Simulation summary

| Crystal | Space group | Theory | Remark | Result |
|---|---|---|---|---|
| monoclinic AuPd3Mn | C2/c | DFT-r2SCAN | - | ΔE_hull 12 meV/atom; cohesive energy 4.12 eV/atom; D(E_F) 0.37 per eV per atom; unenhanced Sommerfeld coefficient γ 4.35 mJ/(mol K²); theoretical density 12.29 g cm⁻³; formation energy E_f calculated with spin–orbit coupling (SOC) -0.329 eV/atom |
| Si–C glass (36 at.% Si and 64 at.% C, mass density 2.861 g cm⁻³) | - | r2SCAN+rVV10 | a learned potential made the glass | S_vib(300 K) 1.087 k_B per atom; zero-point energy per atom 118 meV/atom |
| tetragonal RhFeLaGe2 | I-4m2 | DFT-r2SCAN | - | ΔE_hull 60 meV/atom; cohesive energy 5.04 eV/atom; D(E_F) 0.44 per eV per atom; unenhanced Sommerfeld coefficient γ 5.25 mJ/(mol K²); theoretical density 7.91 g cm⁻³ |
| rhombohedral La2GeI2 | R-3m | r2SCAN+rVV10 | - | isochoric molar heat capacity at 50 K 68.0 J/(mol K); isochoric molar heat capacity at 100 K 104.0 J/(mol K); isochoric molar heat capacity at 200 K 119.0 J/(mol K); isochoric molar heat capacity at 298 K 122.0 J/(mol K); isochoric molar heat capacity at 600 K 124.0 J/(mol K); isochoric molar heat capacity at 1000 K 124.5 J/(mol K) |